Computed values

LDA predicts that the (101) surface of Ta4FeZn [P4/mcc] (3.9 Å film) (remark: doubtful: it includes the strain energy of another functional's geometry) has a surface energy of 3.07 J/m2. r2SCAN predicts that Fe2LaGe2 (101) [I4/mmm, No. 139] (outermost layer half a plane of La, subsurface Fe) has a surface energy of 1.39 J/m2. r2SCAN predicts that pyrite-type SnO2 (111) [Pa-3, No. 205] has a surface energy of 1.31 J/m2. r2SCAN predicts that NbTiBi3O9 (112) [P2_1, No. 4] has a surface energy of 0.84 J/m2.